First-principles data

Crystal, Symmetry, Theory, Result
K2Ta3Cl9, "C2/m, no. 12", r²SCAN+rVV10, calculated density 4.52 g/cm^3; energy relative to competing phases -38 meV per atom; cohesive energy 4.57 eV per atom
TcO3, Pm-3m, r²SCAN, calculated density 4.66 g/cm^3; energy relative to competing phases 14 meV per atom; cohesive energy 5.14 eV per atom; density of states at the Fermi energy 0.24 per eV per atom
Y2Cu2In, "P4/mbm, no. 127", r²SCAN, calculated density 6.61 g/cm^3; energy relative to competing phases -25 meV per atom; cohesive energy 4.12 eV per atom; density of states at the Fermi energy 0.80 per eV per atom
Ca6YPt3, "P63mc, no. 186", GGA-PBE, calculated density 5.24 g/cm^3; energy relative to competing phases 15 meV per atom; cohesive energy 3.96 eV per atom; density of states at the Fermi energy 0.51 per eV per atom
K2UTe3, "C2/m, no. 12", r²SCAN+rVV10, calculated density 5.18 g/cm^3; energy relative to competing phases -48 meV per atom; cohesive energy 3.79 eV per atom
ZrCu2, "I4/mmm, no. 139", r²SCAN, calculated density 7.93 g/cm^3; cohesive energy 4.61 eV per atom; density of states at the Fermi energy 0.37 per eV per atom
orthorhombic CsAgCl2, -, r²SCAN+rVV10, calculated density 4.47 g/cm^3; energy relative to competing phases -10 meV per atom; cohesive energy 3.16 eV per atom
GdPtIn, "Pnma, no. 62", r²SCAN, calculated density 11.67 g/cm^3; energy relative to competing phases 25 meV per atom; cohesive energy 5.09 eV per atom; density of states at the Fermi energy 0.45 per eV per atom
K2Co3O5, "Pmmn, no. 59", r²SCAN+U, calculated density 4.17 g/cm^3; energy relative to competing phases 93 meV per atom
RaOs2O6, "P41212, no. 92", r²SCAN, calculated density 9.15 g/cm^3; energy relative to competing phases 18 meV per atom; cohesive energy 5.51 eV per atom
CaCe2Os3Si3, "P4/nmm, no. 129", r²SCAN, calculated density 8.80 g/cm^3; density of states at the Fermi energy 0.80 per eV per atom
PdCuBe2, Fm-3m, GGA-PBE, calculated density 7.32 g/cm^3; energy relative to competing phases 18 meV per atom; cohesive energy 4.00 eV per atom; density of states at the Fermi energy 0.31 per eV per atom